Simulation summary

Q: What does r2SCAN+rVV10 give for Na3Tm3TeSe8 (R-3m) (remark: 4f levels left out)?
A: The E_above_hull is 14 meV per atom, the mass per unit volume is 5.72 g/cm^3 and the ΔEf with SOC is -1.573 eV/atom.

Q: What does r²SCAN give for a neutral Pu-on-Sr antisite in SrPuO4 (R-3m) (24-atom cell)?
A: The total spin magnetic moment of the cell is 14 μ_B and the largest atomic spin magnetic moment is 3.420 μ_B.

Task: estimate the r2SCAN+rVV10 result for triclinic RhBi2.
Answer: bulk modulus B 47 GPa

Task: estimate the r²SCAN result for tetragonal CrPd9Zn2 (P4/mmm).
Answer: electric field gradient Vzz at Zn 0.04 ×10²¹ V/m²

Task: estimate the r²SCAN result for HfTi2Zn9 (R-3m).
Answer: magnitude of e²qQ/h at the Ti site 0.759 MHz and max. NQR freq. (Ti) 0.163 MHz

Q: What does r²SCAN give for cubic MnFe2Si (Fm-3m) (+1.5% biaxial strain in the (001) plane) (remark: doubtful: the run may have ended in a false, metastable or unconverged electronic or spin state)?
A: The DOS near EF (about ±0.2 eV) is 0.932 states/eV per atom, the ⟨vF⟩ is 2.522 10⁵ m/s, the spin polarisation near the Fermi level is -20.42 %, the largest atomic spin magnetic moment is 2.226 μ_B and the ⟨σ∥⟩ (tension positive) is -0.234 GPa.

Task: estimate the HSE result for the point defect Ru(Zn) in cubic ZnSe.
Answer: PL FWHM (300 K, electron capture, initial charge +1) 0.33 eV

Q: What does r2SCAN with spin–orbit coupling give for Hf2Co2Ni (Immm)?
A: The Hf orbital moment for magnetization along the a axis is -0.005 μ_B, the Co orbital moment for magnetization along the a axis is 0.038 μ_B, the Ni orbital moment for magnetization along the a axis is 0.026 μ_B, the orbital moment of Hf for c-axis magnetisation is 0.001 μ_B, the orbital moment of Co for c-axis magnetisation is 0.038 μ_B and the orbital moment of Ni for c-axis magnetisation is 0.027 μ_B.

Q: What does HSE06 with spin–orbit coupling give for orthorhombic Ag2CdSnSe2S2 (Fmm2)?
A: The Seebeck coefficient at zero doping and T = 600 K is -469 μV/K and the Seebeck coefficient at zero doping and T = 900 K is -325 μV/K.

Task: estimate the r²SCAN result for Zr2CoSi2 (C2/m) (+0.75% uniaxial strain along [001]).
Answer: a-axis length 9.921 Å, unit-cell edge length b 3.862 Å, lattice parameter c 9.510 Å, mass per unit volume 6.195 g/cm^3, mean nearest-neighbour (NN) spacing 2.467 Å and minimum first-shell coordination distance d_min of Co 2.253 Å

Task: estimate the GGA-PBEsol result for monoclinic CaV3O8 (P2_1/m).
Answer: total magnetic moment per atom 0.08 Bohr magnetons per atom

Q: What does r2SCAN with HSE06 band edges give for the point defect Mg(Zn) in cubic ZnO (F-43m) (in the growth that favours it most)?
A: The E_f(q = 0, EF = E_VBM) is 0.14 eV.